Simulation summary

formula  symmetry  case  theory  remark  result
Ti₂CuIn  P4/mmm  -  r2SCAN meta-GGA  -  volume-normalized absorption cross section of a small nanosphere in water (400–700 nm) 16 μm²/μm³; volume-normalized absorption cross section of a small nanosphere in water (700–1350 nm) 6.0 μm²/μm³
BaGaF6  R-3m  -  r2SCAN meta-GGA  -  volume-normalized absorption cross section of a small nanosphere in water (400–700 nm) 1.3 μm²/μm³; volume-normalized absorption cross section of a small nanosphere in water (700–1350 nm) 14 μm²/μm³
SrPd₂ZnAl  I-4m2  -  r2SCAN meta-GGA  -  Bader volume averaged over Sr sites 18.7 Å^3; Bader volume averaged over Pd sites 27.6 Å^3; Bader volume averaged over Zn sites 15.6 Å^3; Bader volume averaged over Al sites 10.5 Å^3
Mo2CrSi  P42/mmc  -  r2SCAN meta-GGA  -  free-carrier plasma energy without interband screening 4.58 eV; lowest plasmon energy ħω_pl 22.10 eV; solar energy absorption of an opaque layer 39 %; visible light transmittance of a 10 nm film 13 %; hyperbolic bandwidth 0.00 eV; mean ε2 over 800–2500 nm (interband only, no Drude term) 46
HfIr₃Al₂  P4/mmm  -  r2SCAN meta-GGA  -  free-carrier plasma energy without interband screening 5.90 eV; lowest bare plasma energy over all polarisations 5.64 eV; lowest plasmon energy ħω_pl 23.39 eV; solar energy absorption of an opaque layer 47 %; visible light transmittance of a 10 nm film 25 %; hyperbolic bandwidth 0.00 eV
Y₂BeAl₂O₇  P-42₁m  -  HSE06 hybrid DFT  -  calculated minimum direct band gap 6.08 eV; calculated E_gap with SO coupling 5.90 eV
K4H2ClBr  P2/m  at 6 GPa  PET-OMAD-S (machine-learned potential)  without LO-TO splitting  highest optical phonon frequency at Γ 852 cm-1
LuFCl₂  C2/c  external pressure of 12 GPa  r2SCAN meta-GGA  -  longest Cl bond length in the first coordination shell 3.271 Å; change in cell volume -12.75 %
Sr₂ZnWO₆  P2₁/c  -  r2SCAN meta-GGA  -  mean polar LO phonon energy 67 meV
Cu₇O₄(TeO₄)₂(SO₄)₂  P-1  -  r2SCAN meta-GGA  -  V_zz at the Te nucleus -46.9 ×10²¹ V/m²; EFG asymmetry parameter η at the Te site 0.02; V_zz at the S nucleus -2.86 ×10²¹ V/m²; EFG asymmetry parameter η at the S site 0.91; magnitude of the S quadrupole coupling constant 4.80 MHz; highest NQR transition frequency for S 2.71 MHz
Ba₂AmTiO₆  Fm-3m  -  r2SCAN meta-GGA  -  calculated minimum direct band gap 1.07 eV; calculated E_gap with SO coupling 0.90 eV
MgAu5Ge  P4/mmm  -  r2SCAN meta-GGA  -  V_zz at the Mg nucleus -0.13 ×10²¹ V/m²; EFG asymmetry parameter η at the Mg site 0.00; magnitude of the Mg quadrupole coupling constant 0.618 MHz; highest NQR transition frequency for Mg 0.185 MHz; V_zz at the Ge nucleus 5.66 ×10²¹ V/m²; EFG asymmetry parameter η at the Ge site 0.00
Ba₂NdPaO₆  Fm-3m  -  r2SCAN shifted to the HSE06 gap  -  direct absorption onset at α = 10 μm⁻¹ 6.44 eV; linear absorption coefficient (direct transitions, 589 nm) 0.00 per μm; ideal solar conversion efficiency of a 0.5 micron thick PV cell without phonon-assisted absorption 0.0 %
Al7InO12  Pm  -  GGA-PBEsol  -  minimum optical phonon frequency ω_min at the Γ point (imaginary modes negative) -38.78 cm-1; average high-frequency dielectric constant 3.110; static refractive index n(0) averaged over directions 1.764
CaTaNbIr₂  I-4m2  -  r2SCAN meta-GGA  -  shortest Nb–Ir bond length 2.58 Å; shortest Ta–Ir bond length 2.58 Å; shortest Ca–Ir bond length 3.40 Å
CaNbO2N  Pmc21  -  r2SCAN meta-GGA  -  most intense Raman peak 262 cm-1; area % of the strongest Raman peak 14; scattering efficiency of the strongest Raman line 2200 ×10⁻⁹ per cm per sr; combined scattering efficiency of all Raman-active modes 16000 ×10⁻⁹ per cm per sr; isotropic average of the electronic dielectric tensor 6.21